Simulation summary

At the r2SCAN+U level, Gd2MoO6 (C2/c, monoclinic) (remark: the magnetic order is undecided) shows a total spin moment per formula unit of 0.00 μB.

At the r2SCAN+rVV10 level, Ba2MnTe3 (Pnma) shows a total spin moment per formula unit of 0.00 μB.

At the DFT-r2SCAN level, Bi2FeScO6 (R3, rhombohedral) (remark: another spin order may be lower) shows a total spin moment per formula unit of 4.99 μB.

According to DFT-r2SCAN, orthorhombic LaYO3 (Pnma) has a total spin moment per formula unit of 0.00 μB.

At the r2SCAN+U level, Ca2CoVO5 (Ima2) shows a total spin moment per formula unit of 0.00 μB.

According to DFT-PBEsol, titanium dioxide (TiO2) (P321, trigonal) has a total spin moment per formula unit of 0.00 μB.

At the r2SCAN+rVV10 level, K2PbPaS4 (P2/m, monoclinic) shows a total spin moment per formula unit of 0.00 μB.

At the DFT-r2SCAN level, CsLiRe2O8 (P-3m1, trigonal) shows a total spin moment per formula unit of 0.00 μB.

According to r2SCAN+rVV10, Ca15Al4Sb6Te12 (C2/m, monoclinic) has a total spin moment per formula unit of 0.00 μB.

At the r2SCAN+rVV10 level, K2LaF5 (P4/mmm, tetragonal) shows a total spin moment per formula unit of 0.00 μB.

At the r2SCAN+rVV10 level, bromotrifluoromethane (CBrF3) (Cmc2_1, orthorhombic) shows a total spin moment per formula unit of 0.00 μB.

At the DFT-r2SCAN level, ScTaOs2 (Fm-3m) shows a total spin moment per formula unit of 0.00 μB.